Simulation summary

Mg2Al2Se5 (P-3m1, trigonal) | r²SCAN+D4 | unit-cell volume (Z = 1) 208.2 Å³
RbLi4Br5 (I-4, tetragonal) | DFT-r2SCAN | unit-cell volume 578.6 Å³ | number of formula units Z 2 | volume per atom 28.93 Å³
θ-Fe4Al13 | BLYP | unit-cell volume (102 atoms) 1514 Å³
TiIrCu4 (F-43m, cubic) | WC | unit-cell volume (Z = 4) 298.7 Å³
Ru2Cu3 (I4/mmm, tetragonal) | MACE-MPA-0 (machine-learned potential) | unit-cell volume 127.5 Å³ | number of formula units Z 2
HfGa3 (Fmmm) | DFT-PBEsol | unit-cell volume 264.1 Å³ | number of atoms in the cell 16
In3P2As (I-4m2, tetragonal) | MACE-MPA-0 (machine-learned potential) | unit-cell volume (12 atoms) 331.3 Å³ | volume per atom 27.61 Å³
RbAlF4 (P4/mmm, tetragonal) | DFT-r2SCAN | unit-cell volume 84.42 Å³ | number of atoms in the cell 6 | volume per atom 14.07 Å³
Ge2SSe3 (C2) | DFT-PBEsol | unit-cell volume (12 atoms) 312.7 Å³
Ni2Al2O5 (C2/m, monoclinic) | r²SCAN+U | unit-cell volume (Z = 2) 167.8 Å³
Y3Sc2InN6 (P3m1, trigonal) | PET-MAD-S 1.6 (machine-learned potential) | unit-cell volume (Z = 1) 158.3 Å³
Li2VBeH6 (P-1, triclinic) | DFT-r2SCAN | unit-cell volume 170.8 Å³ | number of atoms in the cell 20
rock-salt PbSe (Fm-3m, cubic) | WC | unit-cell volume (Z = 4) 227.2 Å³
MgNb2O4 (Pnnm, orthorhombic) | r²SCAN+U | unit-cell volume (Z = 2) 156.1 Å³
B4Sb3P (P-43m) | PBE+D4 | unit-cell volume (8 atoms) 128.5 Å³
Na2CuBi (Cmcm, orthorhombic) | DFT-r2SCAN | unit-cell volume 409.2 Å³ | number of atoms in the cell 16